Calculated properties

r2SCANh gives Nb4HfO8 in #64 a total magnetic moment per formula unit of 0.00 μB.
PBE+U predicts that CdCr2O5 in Cmcm (remark: another spin order may be lower) has a total magnetic moment per formula unit of 4.0 μB.
PBE predicts that Heusler TiCo2Sn in Fm-3m has a total magnetic moment per formula unit of 2.0 μB.
r2SCAN predicts that AgSr2F7 in #15 has a total magnetic moment per formula unit of 0.00 μB.
AM05 predicts that gamma′-trinickel aluminide (remark: doubtful: the smearing may have much effect on the result) has a total magnetic moment per formula unit of 0.22 μB.
r2SCAN predicts that Mn4Pt7 in #2 (remark: not the ground state) has a total magnetic moment per formula unit of 18.17 μB.
r2SCAN predicts that InPtGe in #129 has a total magnetic moment per formula unit of 0.00 μB.
r2SCAN predicts that PtIrMn2 in #123 has a total magnetic moment per formula unit of 0.00 μB.
r2SCAN gives GeIrO4 in #65 (remark: the magnetic order is undecided) a total magnetic moment per formula unit of 0.00 μB.
r2SCAN predicts that defect chalcopyrite In2HgTe4 has a total magnetic moment per formula unit of 0.00 μB.
HSE06 predicts that V2KBr6 in #162 (remark: another spin order may be lower) has a total magnetic moment per formula unit of 5.00 μB.
r2SCAN+U gives V3Rb2Cs2F10 in #139 a total magnetic moment per formula unit of 0.00 μB.
r2SCAN+U predicts that Ni3TiSb2P6O24 in #146 has a total magnetic moment per formula unit of 2.00 μB.
r2SCAN gives GdTa2W2C5 in R-3m a total magnetic moment per formula unit of 0.00 μB.
r2SCAN+U predicts that SrMn3C4O12 in #155 has a total magnetic moment per formula unit of 0.00 μB.
r2SCAN gives Ni2Co3Fe5 in #12 (remark: another spin order may be lower) a total magnetic moment per formula unit of 21.78 μB.